Q: What does DFT (r2SCAN) give for NaLi3ZnTeO6 (C2)?
A: The electron effective mass at 16° from the normal to the bc plane is 0.49 mₑ, the electron effective mass m_e* along the b direction is 0.51 mₑ and the effective mass m_n* for electrons 16° away from the c axis is 0.58 mₑ.

Task: estimate the HSE06 + spin-orbit coupling result for holes in Sc3GaO6 (R-3).
Answer: thermopower at 900 K for a doping level of 1e+18 cm⁻³ 857 μV K⁻¹, thermopower at 900 K for a doping level of 1e+19 cm⁻³ 658 μV K⁻¹, thermopower at 900 K for a doping level of 1e+20 cm⁻³ 460 μV K⁻¹ and thermopower at 900 K for a doping level of 1e+21 cm⁻³ 263 μV K⁻¹

Q: What does HSE06+BSE give for beryllium oxide (BeO) (#216)?
A: The binding energy of the lowest zero-momentum exciton is 0.630 eV, the E_X (lowest bright state) is 8.823 eV and the n(589 nm) with excitonic effects is 1.822.
In the lab, BeO (hexagonal, P63mc) shows a refractive index of 1.72 (at 589 nm). In the lab, BeO (wurtzite, P63mc) shows an exciton binding energy of 175 meV.

Task: estimate the rVV10 result for a two-dimensional structure of TiSnPtS6 (#146) (4 layers).
Answer: cleavage energy 0.41 J/m2